Computed values

Q: What does PBEsol with the dimer method give for +0.2%-strained GaP with one Ga atom knocked off its site?
A: The E_a (return) is 0.369 eV.